Q: What does r²SCAN give for PdSrF₆ (R3̄m)?
A: The calculated density is 4.89 g/cc and the cohesive energy is 3.97 eV atom⁻¹.

Q: What does r²SCAN give for Ti2FeN (P63/mmc)?
A: The calculated density is 5.71 g/cc, the decomposition energy ΔE_d (compound minus competing phases) is 199 meV atom⁻¹, the cohesive energy is 5.63 eV atom⁻¹ and the Fermi-level density of states is 0.44 per eV per atom.

Q: What does r²SCAN give for HgBa₂O₃ (Pnma)?
A: The calculated density is 7.47 g/cc and the cohesive energy is 4.17 eV atom⁻¹.

Task: estimate the r²SCAN+rVV10 result for Hg₃TeS₂ (Imm2).
Answer: calculated density 7.74 g/cc, decomposition energy ΔE_d (compound minus competing phases) 45 meV atom⁻¹, cohesive energy 1.98 eV atom⁻¹ and Fermi-level density of states 0.01 per eV per atom

As measured, GaKO2 (Pbca) has a density of 3.78 g/cm³.
Task: estimate the r²SCAN result for GaKO₂ (Ima2).
Answer: calculated density 3.80 g/cc, decomposition energy ΔE_d (compound minus competing phases) 27 meV atom⁻¹ and cohesive energy 4.36 eV atom⁻¹

Task: estimate the r²SCAN result for Re₂La₃N₇ (I4/mmm).
Answer: calculated density 8.53 g/cc, decomposition energy ΔE_d (compound minus competing phases) 346 meV atom⁻¹, cohesive energy 5.78 eV atom⁻¹ and Fermi-level density of states 0.30 per eV per atom

Q: What does PBE give for LiBeSi3N5 (P21)?
A: The calculated density is 3.07 g/cc, the decomposition energy ΔE_d (compound minus competing phases) is 35 meV atom⁻¹ and the cohesive energy is 5.66 eV atom⁻¹.

Task: estimate the r²SCAN+rVV10 result for Tl₃LiCl₆ (P2₁/c).
Answer: calculated density 5.39 g/cc, decomposition energy ΔE_d (compound minus competing phases) 4 meV atom⁻¹ and cohesive energy 2.97 eV atom⁻¹